DFT results

a-SiO (atomic ratio Si:O = 93:7, mass density 2.329 g cm⁻³); r²SCAN+rVV10 (remark: a learned potential made the glass; this method failed its lab check; its conductivities tend to be low); vibrational thermal conductivity at 100 K in the Allen–Feldman model: 0.450 W/mK; vibrational thermal conductivity at 150 K in the Allen–Feldman model: 0.591 W/mK; vibrational thermal conductivity at 200 K in the Allen–Feldman model: 0.671 W/mK; vibrational thermal conductivity at 250 K in the Allen–Feldman model: 0.718 W/mK; vibrational thermal conductivity at 400 K in the Allen–Feldman model: 0.780 W/mK; vibrational thermal conductivity at 500 K in the Allen–Feldman model: 0.796 W/mK
CsAuS3 [C2/c, monoclinic], at 300 K; r²SCAN+rVV10; lattice thermal conductivity along the a axis: 1.3 W/mK; b-axis lattice thermal conductivity: 0.43 W/mK; c-axis lattice thermal conductivity: 0.90 W/mK
TaCoGe [F-43m]; DFT (r2SCAN); n(Ta 5d) per atom summed over filled states: 3.9; normalized first moment of the occupied Ta 5d projected density of states about the VBM: -2.14 eV; n(Co 3d) per atom summed over filled states: 7.9; normalized first moment of the occupied Co 3d projected density of states about the VBM: -1.65 eV; n(Ge 4s) per atom summed over filled states: 1.3; normalized first moment of the occupied Ge 4s projected density of states about the VBM: -8.94 eV
BaIn2Ga2 [I4/mmm], +1.2% biaxial strain in the (110) plane; DFT (r2SCAN); DOS near E_F (about ±0.2 eV): 0.228 states/eV per atom; total energy per atom referenced to zero strain: 2.270 meV/atom; avg. in-plane stress (+ = tension): 1.098 GPa